Calculated properties

Formula, Symmetry, Functional, Result
Ga₄AuCu₃La₂, P4̄m2, r2SCAN, energy above hull 35 meV/atom; cohesive energy 3.98 eV/atom; states at Fermi level 0.60 per eV per atom; unenhanced Sommerfeld coefficient 14.1 mJ/(mol K²); density 8.29 g/cm³; formation energy with spin-orbit coupling -0.554 eV/atom
ZnPd₆Mn, P4/mmm, r2SCAN, energy above hull 24 meV/atom; cohesive energy 4.01 eV/atom; states at Fermi level 0.88 per eV per atom; unenhanced Sommerfeld coefficient 16.48 mJ/(mol K²); density 10.74 g/cm³
Zn₃AgBa₂Ge₄, P4̄m2, r2SCAN, energy above hull 34 meV/atom; cohesive energy 3.08 eV/atom; states at Fermi level 0.31 per eV per atom; unenhanced Sommerfeld coefficient 7.4 mJ/(mol K²); density 6.56 g/cm³
PdBaP₂, Cmcm, r2SCAN, energy above hull 118 meV/atom; cohesive energy 4.10 eV/atom; states at Fermi level 0.31 per eV per atom; unenhanced Sommerfeld coefficient 2.88 mJ/(mol K²); density 5.97 g/cm³
GaZn₃, Pm3̄m, r2SCAN, energy above hull 66 meV/atom; cohesive energy 1.75 eV/atom; states at Fermi level 0.28 per eV per atom; unenhanced Sommerfeld coefficient 2.68 mJ/(mol K²); density 7.33 g/cm³
K2TlSnBr6, P21/c, r2SCAN+rVV10, energy above hull 57 meV/atom; cohesive energy 2.93 eV/atom; states at Fermi level 0.17 per eV per atom; unenhanced Sommerfeld coefficient 4.0 mJ/(mol K²); density 4.26 g/cm³; formation energy with spin-orbit coupling -1.254 eV/atom
MgNi2RhB, P4/mmm, r2SCAN, energy above hull 50 meV/atom; cohesive energy 4.89 eV/atom; states at Fermi level 0.07 per eV per atom; unenhanced Sommerfeld coefficient 0.85 mJ/(mol K²); density 7.12 g/cm³
NiCo₈Fe₂, C2/m, r2SCAN, energy above hull 93 meV/atom; cohesive energy 4.70 eV/atom; states at Fermi level 0.65 per eV per atom; unenhanced Sommerfeld coefficient 16.8 mJ/(mol K²); density 8.82 g/cm³
BiRh₂Mg, Fm3̄m, r2SCAN, energy above hull 103 meV/atom; cohesive energy 4.00 eV/atom; states at Fermi level 0.40 per eV per atom; unenhanced Sommerfeld coefficient 3.76 mJ/(mol K²); density 10.78 g/cm³; formation energy with spin-orbit coupling -0.228 eV/atom
TiNi₂S₃, P2₁/m, r2SCAN+rVV10, energy above hull 108 meV/atom; cohesive energy 4.87 eV/atom; states at Fermi level 0.45 per eV per atom; unenhanced Sommerfeld coefficient 6.42 mJ/(mol K²); density 4.30 g/cm³
Y3Pt8In, R3m, r2SCAN, energy above hull 30 meV/atom; cohesive energy 6.05 eV/atom; states at Fermi level 0.69 per eV per atom; unenhanced Sommerfeld coefficient 19.4 mJ/(mol K²); density 14.53 g/cm³; formation energy with spin-orbit coupling -1.015 eV/atom
K3Po2S, P-62m, r2SCAN+rVV10, energy above hull 49 meV/atom; cohesive energy 2.71 eV/atom; states at Fermi level 0.42 per eV per atom; unenhanced Sommerfeld coefficient 5.88 mJ/(mol K²); density 3.98 g/cm³; formation energy with spin-orbit coupling -0.879 eV/atom